Simulation summary

PBE0 run on ceria (CeO2) (Fm-3m) (remark: of the electrons alone, at long wavelengths) finished: index of refraction (n) = 2.38, n_max − n_min = 0.000 [observed: refractive index = 2.2 (fluorite, infrared)]
SevenNet-l3i5 (machine-learned potential) run on TaNbMoMn (P4mm), Cr substituting for Mn, 1 in 8 finished: ΔE_sub = 0.42 eV
r2SCAN+rVV10 run on rubidium thallium chloride (RbTl5Cl6) (C2/m) finished: formation energy relative to the convex hull = 33 meV/atom, cohesive energy per atom = 3.06 eV/atom, calculated density = 5.60 g cm⁻³, ΔE_f with SOC = -1.285 eV/atom
r2SCAN with HSE06 band edges run on Ir3Y on top of a-Al2O3 (remark: a learned potential made the glass; doubtful) finished: p-type Schottky barrier height = 4.244 eV
r²SCAN run on W-Pd-Pt compound WPd2Pt2 (C2/m) finished: mean atomic volume = 15.0 Å3/atom
r²SCAN run on LiAc2TcO6 (P21/c) finished: asymptotic Curie temperature = 28 K
r2SCAN+rVV10 run on Cs2PtICl3 (Amm2) finished: mean atomic volume = 37.7 Å3/atom
HSE06 run on silver rhodium fluoride (AgRhF5) (C2/c) finished: magnitude of the largest Rh magnetic moment within atomic spheres = 0.56 μ_B